{"compound": "LaFe2CoC", "space_group": "P4/mmm, tetragonal", "method": "SevenNet-l3i5 (machine-learned potential)", "unit cell volume [Å³]": 62.84, "number of formula units Z": 1}
{"compound": "D022 TiAl3", "space_group": "I4/mmm", "method": "vdW-DF-C09", "conventional cell volume (Z = 2) [Å³]": 126.4}
{"compound": "ABW-type CsFeSiO4", "method": "r²SCAN", "unit cell volume [Å³]": 485.2, "number of formula units Z": 4}
{"compound": "La2HgO2Se2", "space_group": "P4_2/nmc, tetragonal", "method": "r²SCAN", "unit cell volume [Å³]": 312.3, "number of atoms in the cell": 14}